rev-vdW-DF2 run on BN (space group P-6m2) finished: unit cell volume = 35.35 Å³, number of atoms in the cell = 4
DFT-HSE06 run on CsHgRbTe (space group P4₂22) finished: unit cell volume (16 atoms) = 704.7 Å³
PET-OMat-S (machine-learned potential) run on CdSb₂Sn (space group Amm2) finished: unit cell volume = 1169 Å³, number of formula units Z = 8
DFT-r2SCAN run on AlBiGaSb (space group Cc) finished: unit cell volume (16 atoms) = 489.5 Å³
DFT-PBEsol run on Fr2ThI6 (space group P-3m1) finished: unit cell volume = 419.5 Å³, number of atoms in the cell = 9
DFT-PBE run on HfTaZr6Si8 (space group Pm) finished: unit cell volume = 278.6 Å³, number of formula units Z = 1, volume per atom = 17.41 Å³
GFN1-xTB (tight binding) run on CoNiSi4 (space group P4/mmm) finished: unit cell volume = 84.95 Å³, number of formula units Z = 1
DFT-HSE06 run on AlCo₂Pb₂ (space group P-3m1) finished: unit cell volume = 92.48 Å³, number of formula units Z = 1, volume per atom = 18.50 Å³
DFT-PBE run on Zn5Ga (space group R32) finished: unit cell volume (hexagonal axes, Z = 3) = 295.6 Å³
SevenNet-l3i5 (machine-learned potential) run on V6CrRu (space group Cmmm) finished: unit cell volume = 211.7 Å³, number of formula units Z = 2
DFT-PBEsol run on As₂CdSn (space group P-4m2) finished: unit cell volume = 112.1 Å³, number of atoms in the cell = 4
DFT-r2SCAN run on Y2PdSb2 (space group P63mc) finished: unit cell volume = 255.8 Å³, number of atoms in the cell = 10
DFT-PBEsol run on Cr₃Pt₁₃ (space group Amm2) (remark: not the ground state) finished: unit cell volume = 466.5 Å³, number of formula units Z = 2
DFT-r2SCAN run on Pt₃Rh (space group Pm-3m) finished: unit cell volume = 59.59 Å³, number of atoms in the cell = 4, volume per atom = 14.90 Å³
DFT-r2SCAN run on CdHg3ZnS5 (space group R3m) finished: unit cell volume (hexagonal axes) = 736.5 Å³, number of atoms in the cell = 30, volume per atom = 24.55 Å³
DFT-PBE run on MgCdSn2Se4 (space group Cmmm) finished: unit cell volume (16 atoms) = 403.0 Å³
r²SCAN+rVV10 run on AcIn₂Ir₂ (space group I4/mmm) finished: unit cell volume (Z = 2) = 225.8 Å³
DFT-PBEsol run on AgBiP₂S₆ (space group P-1) finished: unit cell volume (Z = 2) = 435.8 Å³, volume per atom = 21.79 Å³
rVV10 run on LuSBr (space group Pmmn) finished: unit cell volume (Z = 2) = 167.7 Å³, volume per atom = 27.95 Å³
DFT-PBE run on Co₁₀Os₃Tm₂ (space group P4/mbm) finished: unit cell volume = 420.3 Å³, number of atoms in the cell = 30, volume per atom = 14.01 Å³
r²SCAN+rVV10 run on AlCsP₂S₅Se₂ (space group C2) finished: unit cell volume = 574.0 Å³, number of atoms in the cell = 22
DFT-r2SCAN run on delafossite O₂PdRh finished: unit cell volume (hexagonal axes) = 144.4 Å³, number of formula units Z = 3
DFT-r2SCAN run on LaP₂Pd₈ (space group C2/m) finished: unit cell volume (22 atoms) = 357.9 Å³
DFT-r2SCAN run on AlCa₄Zn₂ (space group R-3m) finished: unit cell volume (hexagonal axes, 21 atoms) = 587.6 Å³, volume per atom = 27.98 Å³